With DFT-HSE06, we obtain for HgGa7 (space group Fm-3m) a unit cell volume (Z = 4) of 618.1 Å³ and a volume per atom of 19.32 Å³. Calculations on cubic VCaCs₂I₆ (space group Fm3̄m) with DFT-PBE yield a unit cell volume (Z = 4) of 1717 Å³. With DFT-r2SCAN, we obtain for orthorhombic FeY₂₀Si₁₁ (space group Amm2) a unit cell volume of 1586 Å³ and a number of formula units Z of 2. Calculations on orthorhombic NiCs₂As₂ (space group Cmcm) with DFT-r2SCAN yield a unit cell volume (20 atoms) of 647.2 Å³. With r2SCAN+rVV10, we obtain for rhombohedral CaBaNH (space group R3̄m) a unit cell volume (hexagonal axes) of 451.7 Å³, a number of formula units Z of 6 and a volume per atom of 18.82 Å³. With DFT-r2SCAN, we obtain for Sr6PaO8 (space group Fm-3m) a unit cell volume of 1093 Å³ and a number of atoms in the cell of 60. Calculations on Ga2Al2P3As (space group P3m1) with DFT-PBEsol yield a unit cell volume of 167.0 Å³ and a number of formula units Z of 1. Calculations on tetragonal PtVZr₂N (space group P4/mmm) with DFT-r2SCAN yield a unit cell volume (Z = 1) of 78.05 Å³ and a volume per atom of 15.61 Å³. With vdW-DF-cx, we obtain for rhombohedral ScSbTe₃ (space group R3m) a unit cell volume (hexagonal axes) of 453.3 Å³, a number of formula units Z of 3 and a volume per atom of 30.22 Å³. Calculations on tetragonal GaZn₂Ti₃ (space group P4/mmm) with SevenNet-0 (machine-learned potential) yield a unit cell volume (6 atoms) of 92.78 Å³. With DFT-PBEsol, we obtain for orthorhombic GeZrTi₂O₈ (space group Cmm2) a unit cell volume of 257.4 Å³ and a number of atoms in the cell of 24. With DFT-PBEsol, we obtain for orthorhombic ReNbP₂ (space group Pmm2) a unit cell volume of 58.24 Å³ and a number of formula units Z of 1. Calculations on rhombohedral SbBN₂ (space group R3m) with PET-OMat-S (machine-learned potential) yield a unit cell volume (hexagonal axes) of 129.4 Å³, a number of formula units Z of 3 and a volume per atom of 10.78 Å³. With DFT-r2SCAN, we obtain for monoclinic CdZnS₄ (space group P2₁/c) a unit cell volume of 232.2 Å³, a number of formula units Z of 2 and a volume per atom of 19.35 Å³. With DFT-PBEsol, we obtain for SnSi3C4 (space group P3m1) a unit cell volume of 93.58 Å³ and a number of atoms in the cell of 8. With DFT-r2SCAN, we obtain for hexagonal Ga₅InSrBa₄ (space group P6̄m2) a unit cell volume of 344.3 Å³ and a number of formula units Z of 1. With DFT-r2SCAN, we obtain for orthorhombic Au₄Cs (space group Fmmm) a unit cell volume of 668.2 Å³, a number of formula units Z of 4 and a volume per atom of 33.41 Å³. With r2SCAN+D3(BJ), we obtain for Na3AgI3Br (space group Pm-3m) a unit cell volume of 238.2 Å³, a number of atoms in the cell of 8 and a volume per atom of 29.77 Å³. With PBE+D3(BJ), we obtain for MgSn5O6 (space group P4mm) a unit cell volume of 208.2 Å³ and a number of formula units Z of 1. Calculations on monoclinic Ca₄PI₅ (space group C2/m) with DFT-r2SCAN yield a unit cell volume (Z = 2) of 723.5 Å³. With DFT-r2SCAN, we obtain for RbSnCl3 (space group P21/m) a unit cell volume of 332.9 Å³, a number of formula units Z of 2 and a volume per atom of 33.29 Å³. With Stillinger-Weber (force field), we obtain for hexagonal ordered Cd₀.₅Zn₀.₅Te (space group P6₃mc) a unit cell volume (8 atoms) of 248.1 Å³. With DFT-PBEsol, we obtain for cubic BaSnO3 (space group Pm-3m) a unit cell volume (Z = 1) of 70.71 Å³. Calculations on tetragonal AlInHfY (space group P4mm) with DFT (LDA) yield a unit cell volume of 83.13 Å³ and a number of formula units Z of 1. With DFT-PBEsol, we obtain for ScZnAlO4 (space group R3m) a unit cell volume (hexagonal axes) of 225.7 Å³ and a number of formula units Z of 3. With DFT (LDA), we obtain for tetragonal gallium(III) sulfide (Ga₂S₃) (space group I4₁md) a unit cell volume (20 atoms) of 467.4 Å³ and a volume per atom of 23.37 Å³. Calculations on monoclinic Ca₄SrBaO₆ (space group C2/m) with rigid-ion Morse (force field) yield a unit cell volume of 363.2 Å³, a number of formula units Z of 2 and a volume per atom of 15.13 Å³. With DFT-r2SCAN, we obtain for hexagonal Ir₂Ge₃ (space group P6₃/mmc) a unit cell volume of 167.6 Å³, a number of atoms in the cell of 10 and a volume per atom of 16.76 Å³. Calculations on GaAlS3 (space group C2/m) with DFT-PBE yield a unit cell volume of 387.5 Å³ and a number of formula units Z of 4. With DFT-r2SCAN, we obtain for triclinic Hf₇O₈N₄ (space group P1̄) a unit cell volume (19 atoms) of 227.6 Å³ and a volume per atom of 11.98 Å³. Calculations on colquiriite LiCAF with PET-OMAD-S (machine-learned potential) yield a unit cell volume of 209.1 Å³, a number of atoms in the cell of 18 and a volume per atom of 11.62 Å³. With DFT-HSE06, we obtain for tetragonal Ni₅Pt₃ (space group I4̄m2) (remark: doubtful: the cell isn't fully relaxed) a unit cell volume (Z = 2) of 209.5 Å³.